{"compound": "RbNaSiO3", "space_group": "P21", "method": "a learned potential, harmonic, at constant volume, on a structure that the potential relaxed and DFT didn't", "harmonic heat capacity at 298 K by a learned potential [J/(mol K)]": 111.0}
{"compound": "orthorhombic NaAlSiSe4", "space_group": "I222", "system": "element: Na", "method": "a learned potential, harmonic, at constant volume, on a structure that the potential relaxed and DFT didn't", "harmonic heat capacity at 298 K by a learned potential [J/(mol K)]": 157.5}
{"compound": "AcCdInO4", "space_group": "Pnma", "method": "PET-MAD, harmonic, at constant volume, on a structure that the potential relaxed and DFT didn't", "harmonic heat capacity at 298 K by a learned potential [J/(mol K)]": 150.5}
{"compound": "orthorhombic TaH", "space_group": "Cccm", "system": "element: H", "method": "a learned potential, harmonic, at constant volume, on a structure that the potential relaxed and DFT didn't", "harmonic heat capacity at 298 K by a learned potential [J/(mol K)]": 25.6}
{"compound": "Mg2InSbN4", "space_group": "Pmn21", "method": "a learned potential, harmonic, at constant volume, on a structure that the potential relaxed and DFT didn't", "harmonic heat capacity at 298 K by a learned potential [J/(mol K)]": 144.0}
{"compound": "tetragonal Pd2AgH2", "space_group": "I4/mmm", "method": "a learned potential, harmonic, at constant volume, on a structure that the potential relaxed and DFT didn't", "harmonic heat capacity at 298 K by a learned potential [J/(mol K)]": 104.5}
{"compound": "tetragonal MgWH4", "space_group": "I4_1/amd", "system": "element: H", "method": "PET-MAD, harmonic, at constant volume, on a structure that the potential relaxed and DFT didn't", "harmonic heat capacity at 298 K by a learned potential [J/(mol K)]": 58.8}
{"compound": "hexagonal Cs3Li2GeAs3", "space_group": "P-62m", "method": "a learned potential, harmonic, at constant volume, on a structure that the potential relaxed and DFT didn't", "harmonic heat capacity at 298 K by a learned potential [J/(mol K)]": 210.6}
{"compound": "KTi4As5", "space_group": "P-6m2", "method": "PET-MAD, harmonic, at constant volume, on a structure that the potential relaxed and DFT didn't", "harmonic heat capacity at 298 K by a learned potential [J/(mol K)]": 233}
{"compound": "gamma-Zn3(PO4)2", "system": "element: Zn", "method": "a learned potential, harmonic, at constant volume, on a structure that the potential relaxed and DFT didn't", "harmonic heat capacity at 298 K by a learned potential [J/(mol K)]": 217, "lab value": "Zn3(PO4)2 (phase not stated): heat capacity = 234.1 J/(mol K) (298 K)"}
{"compound": "orthorhombic Cs2AgTaSe4", "space_group": "Imm2", "method": "PET-MAD, harmonic, at constant volume, on a structure that the potential relaxed and DFT didn't", "harmonic heat capacity at 298 K by a learned potential [J/(mol K)]": 192.8}
{"compound": "hexagonal Li5Hg3", "space_group": "P6_3/mcm", "method": "a learned potential, harmonic, at constant volume, on a structure that the potential relaxed and DFT didn't", "harmonic heat capacity at 298 K by a learned potential [J/(mol K)]": 181.6}
{"compound": "orthorhombic PbLaLuS4", "space_group": "Pnma", "system": "element: Pb", "method": "a learned potential, harmonic, at constant volume, on a structure that the potential relaxed and DFT didn't", "harmonic heat capacity at 298 K by a learned potential [J/(mol K)]": 163.8}
{"compound": "monoclinic Cs2SnGeBr6", "space_group": "P2_1/m", "method": "a learned potential, harmonic, at constant volume, on a structure that the potential relaxed and DFT didn't", "harmonic heat capacity at 298 K by a learned potential [J/(mol K)]": 245}
{"compound": "tetragonal Na4Tl15Te20", "space_group": "I4", "system": "element: Na", "method": "a learned potential, harmonic, at constant volume, on a structure that the potential relaxed and DFT didn't", "harmonic heat capacity at 298 K by a learned potential [J/(mol K)]": 959}
{"compound": "monoclinic Ca3SbH(BH4)2", "space_group": "P2_1", "method": "a learned potential, harmonic, at constant volume, on a structure that the potential relaxed and DFT didn't", "harmonic heat capacity at 298 K by a learned potential [J/(mol K)]": 190}
{"compound": "tetragonal ZrSnTe", "space_group": "P4/nmm", "system": "element: Te", "method": "a learned potential, harmonic, at constant volume, on a structure that the potential relaxed and DFT didn't", "harmonic heat capacity at 298 K by a learned potential [J/(mol K)]": 71.7}
{"compound": "cubic ZrMo", "space_group": "Pm-3m", "method": "a learned potential, harmonic, at constant volume, on a structure that the potential relaxed and DFT didn't", "harmonic heat capacity at 298 K by a learned potential [J/(mol K)]": 48.0}
{"compound": "cubic Ca3B3AsH12", "space_group": "P-43m", "method": "a learned potential, harmonic, at constant volume, on a structure that the potential relaxed and DFT didn't", "harmonic heat capacity at 298 K by a learned potential [J/(mol K)]": 230}
{"compound": "rhombohedral Lu3GaO6", "space_group": "R-3", "method": "a learned potential, harmonic, at constant volume, on a structure that the potential relaxed and DFT didn't", "harmonic heat capacity at 298 K by a learned potential [J/(mol K)]": 196}
{"compound": "monoclinic AgBiS2", "space_group": "C2", "method": "PET-MAD, harmonic, at constant volume, on a structure that the potential relaxed and DFT didn't", "harmonic heat capacity at 298 K by a learned potential [J/(mol K)]": 95.6}
{"compound": "trigonal SnB2O3F2", "space_group": "P3", "system": "element: Sn", "method": "a learned potential, harmonic, at constant volume, on a structure that the potential relaxed and DFT didn't", "harmonic heat capacity at 298 K by a learned potential [J/(mol K)]": 124.0}
{"compound": "tetragonal CaBeAl2Si", "space_group": "I4mm", "method": "a learned potential, harmonic, at constant volume, on a structure that the potential relaxed and DFT didn't", "harmonic heat capacity at 298 K by a learned potential [J/(mol K)]": 106.0}
{"compound": "orthorhombic RuRhSn", "space_group": "Pnma", "system": "element: Sn", "method": "a learned potential, harmonic, at constant volume, on a structure that the potential relaxed and DFT didn't", "harmonic heat capacity at 298 K by a learned potential [J/(mol K)]": 71.1}
{"compound": "Li3Ge", "space_group": "Fm-3m", "method": "PET-MAD, harmonic, at constant volume, on a structure that the potential relaxed and DFT didn't", "harmonic heat capacity at 298 K by a learned potential [J/(mol K)]": 85.2}
{"compound": "Ir2Al2Ge", "space_group": "P-3m1", "system": "element: Ge", "method": "a learned potential, harmonic, at constant volume, on a structure that the potential relaxed and DFT didn't", "harmonic heat capacity at 298 K by a learned potential [J/(mol K)]": 114.0}
{"compound": "tetragonal Pd8Pt11Zn5", "space_group": "P4/mmm", "method": "a learned potential, harmonic, at constant volume, on a structure that the potential relaxed and DFT didn't", "harmonic heat capacity at 298 K by a learned potential [J/(mol K)]": 574}
{"compound": "monoclinic LiAlF4", "space_group": "P2_1/c", "method": "a learned potential, harmonic, at constant volume, on a structure that the potential relaxed and DFT didn't", "harmonic heat capacity at 298 K by a learned potential [J/(mol K)]": 113.4}
{"compound": "tetragonal Li2SiN2", "space_group": "I-42d", "method": "a learned potential, harmonic, at constant volume, on a structure that the potential relaxed and DFT didn't", "harmonic heat capacity at 298 K by a learned potential [J/(mol K)]": 77.5}
{"compound": "orthorhombic IrSbS", "space_group": "Pmn2_1", "system": "element: Sb", "method": "a learned potential, harmonic, at constant volume, on a structure that the potential relaxed and DFT didn't", "harmonic heat capacity at 298 K by a learned potential [J/(mol K)]": 67.5}
{"compound": "Ruddlesden-Popper Sr2TiO4", "space_group": "I4/mmm", "method": "a learned potential, harmonic, at constant volume, on a structure that the potential relaxed and DFT didn't", "harmonic heat capacity at 298 K by a learned potential [J/(mol K)]": 142.1, "lab value": "heat capacity = 34.34 cal/(mol K) (298 K)"}
{"compound": "Fe2P-type Pd2Si", "method": "a learned potential, harmonic, at constant volume, on a structure that the potential relaxed and DFT didn't", "harmonic heat capacity at 298 K by a learned potential [J/(mol K)]": 68.7}